We ran PET-OMAD-S (machine-learned potential) on ZnPb3S4 (R-3m) and found that its cell volume V (hexagonal axes, 24 atoms) is 549.1 Å³.
When Ge2BiSbS5 (Cm, No. 8) is calculated with DFT-LDA, the cell volume V (18 atoms) is 408.7 Å³ and the volume per atom is 22.71 Å³.
We ran hybrid DFT (HSE06) on GaAl3P2As2 (R3m, No. 160) and found that its cell volume V (hexagonal axes) is 520.4 Å³ and its number of formula units Z is 3.
We ran DFT (r2SCAN) on BaN2F (Pmmn, No. 59) and found that its cell volume V (8 atoms) is 137.9 Å³.
When C49 zirconium disilicide is calculated with DFT (PBEsol), the cell volume V (Z = 4) is 196.0 Å³ and the volume per atom is 16.33 Å³.
We ran DFT (r2SCAN) on SmPdAl (Pnma, No. 62) and found that its cell volume V (Z = 4) is 246.2 Å³.
We ran vdW-DF-C09 on Pd2NiAl3 (P4/mmm, No. 123) and found that its cell volume V (6 atoms) is 80.83 Å³.
When CuInSnSe4 (Imma, No. 74) is calculated with WC, the cell volume V is 666.1 Å³ and the number of formula units Z is 4.
When Ti2V2Ir (I4/mmm) is calculated with DFT (PBEsol), the cell volume V (10 atoms) is 141.2 Å³.
When In2GaAlN4 (Amm2, No. 38) is calculated with hybrid DFT (HSE06), the cell volume V is 208.2 Å³ and the number of formula units Z is 2.
We ran r2SCAN+D3(BJ) on Hg (mercury) (R-3m, No. 166) and found that its cell volume V (hexagonal axes) is 76.83 Å³ and its number of atoms in the cell is 3.
We ran DFT (r2SCAN) on CdHfF6 (R-3, No. 148) and found that its cell volume V (hexagonal axes) is 410.4 Å³ and its number of atoms in the cell is 24.